DFT results

| formula | space group | method | result |
|---|---|---|---|
| InHf<sub>3</sub>S<sub>6</sub> | C2/m | r2SCAN+rVV10 | unit cell volume 498.2 Å³; number of atoms in the cell 20 |
| HfZrO<sub>4</sub> | Pmn2<sub>1</sub> | DFT (PBEsol) | unit cell volume (12 atoms) 117.7 Å³ |
| LiAlHf2O6 | Pmm2 | DFT (PBEsol) | unit cell volume (10 atoms) 125.2 Å³ |
| wurtzite InN | - | DFT (PBE) | unit cell volume 64.27 Å³; number of atoms in the cell 4 |